First-principles data

1. ordered Ga₀.₂₅Al₀.₇₅Sb [P4̄3m]: r2SCAN band gap at 300 K in r2SCAN+rVV10 0.66 eV